DFT results

At the r2SCAN+rVV10 level, the (001) surface of Cs2PdPt2S4 (#69) shows a surface ionization energy of 3.5 eV.
At the GGA-PBE level, a nanosheet of W2MoS6 shows an ionization energy of 5.8 eV.
At the WC level, a nanosheet of PbSnBr4 (#12) (2L) shows a surface ionization energy of 6.5 eV.
At the r²SCAN level, the (0001) surface of Ca4Cu3Zn2P5 (#194) shows a surface ionization energy of 3.6 eV.
According to r2SCAN+rVV10, the (0001) surface of Li3YSb2 (#164) has a surface ionization energy of 3.2 eV.
At the GGA-PBEsol level, the (111) surface of C (carbon) (#227) (10.3-Å-thick slab passivated with hydrogen) shows a surface ionization energy of 3.6 eV.
At the PBE+D3(BJ) level, a nanosheet of brucite MgH2O2 (#164) (3L) shows a surface ionization energy of 4.5 eV.
At the GGA-PBE level, a nanosheet of SnSe (tin selenide) shows an ionization energy of 4.3 eV.
According to RPBE, a nanosheet of Sc2PCl2I has an ionization energy of 4.8 eV.
According to r²SCAN, the (10-10) surface of Al5InSb6 (P31m) (13.1 Å film) has a surface ionization energy of 5.1 eV.
According to HSE, the (11-20) surface of NaScSTe (R3m) (6.0 Å film) has a surface ionization energy of 5.1 eV.
According to optB88-vdW, a nanosheet of PbSnO2 (ΔL/L_0 = +2% along the in-plane direction orthogonal to a shortest lattice vector, other dimensions clamped) has an ionization energy of 4.8 eV.